First-principles data

## Ge7C (P-43m)
PET-OMAD-S (machine-learned potential) results
conventional cell volume (8 atoms): 157.0 Å³

## UAu₂ (Cmmm)
SevenNet-l3i5 (machine-learned potential) results
unit cell volume (6 atoms): 123.9 Å³

## ScHfNi (P4/nmm)
PBEsol results
volume of the conventional unit cell (6 atoms): 114.9 Å³

## AgSbTe2 (R-3m)
r²SCAN results
volume of the unit cell (hexagonal axes): 340.4 Å³
number of formula units Z: 3

## Sr₃Lu₄O₉ (R32)
r²SCAN results
volume of the conventional unit cell (hexagonal axes, 48 atoms): 734.9 Å³
volume per atom: 15.31 Å³

## Y₄RuNi₃ (I4/mmm)
PBEsol results
conventional cell volume (Z = 4): 596.5 Å³

## TiFe2Al (P4/mmm)
vdW-DF2 results
cell volume V (Z = 1): 51.69 Å³

## NbTaAl (P6₃/mmc)
SevenNet-0 (machine-learned potential) results
conventional cell volume: 104.0 Å³
number of atoms in the cell: 6

## In₄NP₂As (R3m)
PBE results
unit cell volume (hexagonal axes, 24 atoms): 599.5 Å³
volume per atom: 24.98 Å³

## HfNiSiAs (P4/nmm)
PBEsol results
conventional cell volume: 120.2 Å³
number of formula units Z: 2

## TiSiO₄ (P2/c)
rigid-ion Morse (force field) results
remark: doubtful: it relaxed to a cell whose proportions differ from the given one's by over 8%
volume of the unit cell: 123.0 Å³
number of atoms in the cell: 12
volume per atom: 10.25 Å³

## GaAl3P2Bi2 (R3m)
PBEsol results
unit cell volume (hexagonal axes): 617.0 Å³
number of formula units Z: 3
volume per atom: 25.71 Å³